Simulation summary

According to r2SCAN, Sr5Ag2In (I4/mcm) has an electrons per atom (filled shells, Ag 4d) of 9.9, a band centre from the Fermi level (filled shells, Ag 4d) of -5.07 eV, an electrons per atom (filled shells, In 5s) of 1.7, a band centre from the Fermi level (filled shells, In 5s) of -5.15 eV, an electrons per atom (filled shells, In 5p) of 3.6 and a band centre from the Fermi level (filled shells, In 5p) of -1.02 eV.